[SevenNet-l3i5 (machine-learned potential)] GeSiC2 (R3m): unit cell volume (hexagonal axes) = 143.8 Å³, number of atoms in the cell = 12
[DFT-PBE] spinel zinc thiochromite (Fd-3m): unit cell volume (56 atoms) = 1024 Å³
[DFT-PBE] Ca2Sm2Ni4Si3 (calcium samarium nickel silicide) (Cmcm): unit cell volume (Z = 4) = 825.9 Å³
[PET-OMat-S (machine-learned potential)] PtPdIr6Si4 (platinum palladium iridium silicide) (Pm): unit cell volume (Z = 1) = 167.7 Å³
[DFT-r2SCAN] Cr3BC (Pnma): unit cell volume (Z = 4) = 188.0 Å³
[PET-OMAD-S+D3(BJ) (machine-learned potential)] ordered InSe0.5S0.5 (P-6m2): unit cell volume = 208.7 Å³, number of atoms in the cell = 8
[Stillinger-Weber (force field)] Zn6S2Se3Te (Cm): unit cell volume = 547.1 Å³, number of formula units Z = 2
[r2SCAN+rVV10] CeThO4 (P-3m1): unit cell volume (30 atoms) = 415.5 Å³
[DFT-PBE] iron(III) niobate (FeNbO4) (C2/m): unit cell volume = 312.0 Å³, number of formula units Z = 4
[DFT-r2SCAN] Y3Ge7 (yttrium germanide) (Cmmm): unit cell volume = 413.8 Å³, number of atoms in the cell = 20
[optPBE-vdW] intermetallic Co4Rh (I4/m): unit cell volume (Z = 2) = 117.9 Å³
[DFT-r2SCAN] Ca2Au2O3 (calcium gold oxide) (Pmm2): unit cell volume = 1040 Å³, number of atoms in the cell = 70
[r2SCAN+rVV10] intermetallic ZrNi2Zn3 (P6/mmm): unit cell volume (Z = 1) = 83.00 Å³, volume per atom = 13.83 Å³
[MACE-MPA-0 (machine-learned potential)] AlInGa2Zn2O8 (Pm): unit cell volume (14 atoms) = 159.2 Å³
[PET-MAD-S 1.6 (machine-learned potential)] fluorite calcium fluoride: unit cell volume (Z = 4) = 162.0 Å³
[PBE+D3(BJ)] ordered LiCl0.5Br0.5 (P4/mmm): unit cell volume = 71.24 Å³, number of atoms in the cell = 4
[PBE+U] CsNiInF6 (cesium nickel indium fluoride) (Imma): unit cell volume (Z = 4) = 636.1 Å³
[DFT-r2SCAN] Mo3Mn3B8 (molybdenum manganese boride) (Pmm2): unit cell volume (14 atoms) = 124.2 Å³
[SevenNet-0 (machine-learned potential)] NiZnNI (R3m): unit cell volume (hexagonal axes, 12 atoms) = 188.1 Å³
[DFT-r2SCAN] NaFeMoO5 (sodium iron molybdenum oxide) (C2/c): unit cell volume (Z = 4) = 419.5 Å³
[r2SCAN+rVV10] Li2VF6 (lithium vanadium fluoride) (C2/m): unit cell volume (Z = 6) = 565.4 Å³
[BLYP] HgTlInSnI4 (Cm) (remark: doubtful: it relaxed to a cell whose proportions differ from the given one's by over 8%): unit cell volume = 819.1 Å³, number of atoms in the cell = 16
[revPBE] intermetallic AlNi2Cu2 (R-3m): unit cell volume (hexagonal axes) = 183.2 Å³, number of atoms in the cell = 15
[DFT (LDA)] intermetallic WCu5 (R-3c): unit cell volume (hexagonal axes, 36 atoms) = 427.3 Å³, volume per atom = 11.87 Å³
[r2SCAN+U+rVV10] Tl2MoBr4Cl2 (C2/m): unit cell volume = 519.1 Å³, number of formula units Z = 2
[r2SCAN+rVV10] intermetallic Na2HgSn (Cmcm): unit cell volume = 442.7 Å³, number of formula units Z = 4
[SevenNet-0 (machine-learned potential)] K2PdO2 (Cmc21): unit cell volume (Z = 4) = 348.8 Å³
[PET-OMAD-S (machine-learned potential)] PtSn4 (Ccce): unit cell volume (Z = 4) = 468.2 Å³
[PET-OMat-S (machine-learned potential)] intermetallic TaPt5 (P2/m): unit cell volume (6 atoms) = 95.07 Å³, volume per atom = 15.85 Å³
[DFT-r2SCAN] SrLaPTe (R3m): unit cell volume (hexagonal axes, 12 atoms) = 389.4 Å³
[MACE-MPA-0 (machine-learned potential)] Sn3SiO8 (P2/m): unit cell volume = 136.6 Å³, number of formula units Z = 1
[HSEsol] intermetallic SrNiSn3 (Fmm2): unit cell volume (Z = 4) = 471.7 Å³